Task: estimate the DFT (r2SCAN) result for Rh2PdSn (I4/mmm).
Answer: mean Bader charge (Rh) -0.31 e, mean Bader charge (Pd) -0.21 e and mean Bader charge (Sn) 0.82 e

Q: What does DFT (r2SCAN) give for Pd2ScY (P4/mmm, tetragonal)?
A: The volume is 19.7 Å³ per atom.

Task: estimate the DFT (r2SCAN) result for Ca3SeO6 (R-3, rhombohedral) (600 K).
Answer: lattice thermal conductivity within one 100 nm grain (a) 3.5 W/(m K), lattice thermal conductivity within one 100 nm grain (b) 3.5 W/(m K) and lattice thermal conductivity within one 100 nm grain (c) 3.0 W/(m K)

Q: What does DFT (r2SCAN) give for La2Hf3NTe2 (I4/mmm)?
A: The shear modulus is 41 GPa and the Young's modulus is 105 GPa.

Task: estimate the r2SCAN+rVV10 result for the (100) facet of Al2TeS2 (I41md, tetragonal) (Al-terminated, with S and Al2Te2S2 beneath, from the bulk band edges).
Answer: surface electron affinity 2.25 eV

Task: estimate the r2SCAN with HSE06 band edges result for an O_S center in Th2S5 (Pbcn, orthorhombic) (4c site (0, 0.75, 0.25), most favorable growth conditions for this defect).
Answer: formation energy with Fermi level at valence band top (charge +2) 1.82 eV, formation energy with Fermi level at valence band top (charge 0) 1.79 eV, formation energy with Fermi level at valence band top (charge -2) 6.32 eV, formation energy with Fermi level at valence band top (charge -3) 8.87 eV and formation energy with Fermi level at valence band top (charge -4) 11.09 eV

Task: estimate the DFT-PBEsol result for AlGa5P3As3 (P3m1, trigonal).
Answer: formation energy -0.38 eV per atom

Q: What does DFT (r2SCAN) give for Cu2V (Immm, orthorhombic)?
A: The formation energy is 0.12 eV per atom.

Task: estimate the r2SCAN+rVV10 result for Pt2PdRb2S4 (Fmmm, orthorhombic).
Answer: energy above hull 5 meV/atom, cohesive energy 4.25 eV/atom, density 6.02 g/cm³ and formation energy with spin-orbit coupling -0.829 eV/atom

Q: What does hybrid DFT (HSE06) give for ZnCr3(SO4)6 (R3)?
A: The formation energy is -1.57 eV per atom.

Task: estimate the DFT (r2SCAN) result for PbNaP3O9 (P-1, triclinic).
Answer: formation energy -2.27 eV per atom

Q: What does DFT (r2SCAN) give for RuNbTa4 (P4/mmm, tetragonal)?
A: The colour CIELAB (L*) is 81, the colour CIELAB (a*) is 1, the colour CIELAB (b*) is 5 and the colour CIELAB (C*) is 5.

Q: What does r2SCAN+rVV10 give for KRhSe2 (R-3m)?
A: The magnetic moment is 0.00 μB per atom.

Task: estimate the DFT-PBEsol result for LuKSe2 (P-3m1, trigonal) (+1% (10-10) biaxial strain).
Answer: static dielectric constant 13.1

Task: estimate the DFT (r2SCAN) result for a neutral Te_Ti center (site 1 of 2) in Ti3NTe (Cmcm, orthorhombic) (30 atoms/cell).
Answer: mean outward shift of the defect site's first shell of neighbours 0.179 Å and largest shift of a host atom 0.192 Å

Q: What does DFT (r2SCAN) give for Sc2MgS3 (Pnma, orthorhombic)?
A: The formation energy is -1.91 eV per atom.

Task: estimate the DFT (r2SCAN) result for HfTa2Ga (Cmcm).
Answer: states at Fermi level with spin-orbit coupling 0.86 per eV per atom

Task: estimate the PET-OMat-S (machine-learned potential) result for FeMn3 (P63/mmc, hexagonal).
Answer: formation energy -0.03 eV per atom

Task: estimate the r2SCAN with HSE06 band edges result for a Cl_O center in α-hafnium tungstate (4a site (0.48, 0.48, 0.48), most favorable growth conditions for the defect) (remark: further charges may be stable).
Answer: formation energy with Fermi level at valence band top (charge +1) -2.82 eV and formation energy with Fermi level at valence band top (charge 0) 1.05 eV

Q: What does DFT (r2SCAN) give for Mg2KCs2H7 (I4/mmm, tetragonal)?
A: The quadrupole coupling size (K) is 0.094 MHz, the highest NQR line (K) is 0.047 MHz, the field gradient Vzz (Mg) is -1.31 ×10²¹ V/m², the field gradient's asymmetry (Mg) is 0.00, the quadrupole coupling size (Mg) is 6.32 MHz and the highest NQR line (Mg) is 1.90 MHz.

Q: What does DFT (r2SCAN) give for wurtzite BeO (P63mc)?
A: The shear modulus is 167 GPa, the Young's modulus is 402 GPa, the Poisson ratio is 0.20, the density is 3.03 g/cm³, the hydrostatic bulk modulus is 225 GPa and the universal anisotropy index is 0.07.
As measured, it has a shear modulus of 167 GPa (wurtzite), a Young's modulus of 386 GPa (α, 99.5% BeO ceramic), a Poisson's ratio of 0.26 (hexagonal, ceramic, 99.5% pure), a density of 3.02 g/cm³ (theoretical density) and a bulk modulus of 220 GPa (room temperature or extrapolated to static limit).

Task: estimate the DFT (r2SCAN) result for Au4InSn2Bi (I4/mmm).
Answer: bulk modulus 79 GPa

Q: What does PET-MAD-S 1.6 (machine-learned potential) give for WHf2Si2Ge (Cmmm, orthorhombic)?
A: The shear modulus (Hill average) is 36.88 GPa, the Young's modulus (Hill average) is 102.2 GPa, the Poisson's ratio (Hill average) is 0.385, the longitudinal speed of sound in a polycrystal is 4.187 km/s, the transverse speed of sound in a polycrystal is 1.808 km/s and the elastic Debye temperature is 239.2 K.

Q: What does DFT (r2SCAN) give for Pt7MgSr2P3 (I-4m2, tetragonal)?
A: The field gradient Vzz (Sr) is 2.00 ×10²¹ V/m², the field gradient's asymmetry (Sr) is 0.20, the quadrupole coupling size (Sr) is 14.8 MHz, the highest NQR line (Sr) is 2.45 MHz and the field gradient Vzz (Mg) is 0.02 ×10²¹ V/m².

Task: estimate the DFT-PBEsol result for SnHf3O8 (P-43m, cubic) (remark: doubtful: two programs disagree under PBEsol).
Answer: formation energy -3.07 eV per atom

Q: What does DFT (r2SCAN) give for ordered Ba0.5Sr0.5Hg2 (P6/mmm, hexagonal)?
A: The electrons per atom (filled shells, Ba 5p) is 6.0, the band centre from the Fermi level (filled shells, Ba 5p) is -14.34 eV, the electrons per atom (filled shells, Hg 5d) is 10 and the band centre from the Fermi level (filled shells, Hg 5d) is -7.59 eV.

Q: What does DFT (r2SCAN) give for K2ZrTeO6 (Fm-3m)?
A: The bulk modulus is 169 GPa.

Task: estimate the r2SCAN+rVV10 with HSE06 band edges result for a P_N center in C4H5AgN2 (P21/c, monoclinic) (position 4e, fractional coordinates 0.34, 0.75, 0.36, with the crystal's decomposition phases as atomic reservoirs) (remark: further charges may be stable).
Answer: formation energy with Fermi level in mid gap 2.33 eV

Task: estimate the r2SCAN with HSE06 band edges result for a Co_i center in silver cobalt oxide (P63/mmc, hexagonal) (under the most favorable growth conditions for the defect).
Answer: formation energy with Fermi level in mid gap 4.21 eV

Q: What does DFT (r2SCAN) give for MgSr2SbO6 (Fm-3m, cubic)?
A: The nearest neighbours (Sb–O) is 1.96 Å, the nearest neighbours (Mg–O) is 2.03 Å and the nearest neighbours (Sr–O) is 2.83 Å.

Task: estimate the DFT (r2SCAN) result for CuFe3Sc2 (P63/mmc, hexagonal).
Answer: mean Bader basin volume (Sc) 11.3 Å³, mean Bader basin volume (Fe) 16.4 Å³ and mean Bader basin volume (Cu) 16.7 Å³

Task: estimate the DFT (r2SCAN) result for Al3PtPd3Si (R3, rhombohedral).
Answer: nearest neighbours (Pt–Si) 2.48 Å, nearest neighbours (Pd–Si) 2.51 Å and nearest neighbours (Pd–Al) 2.59 Å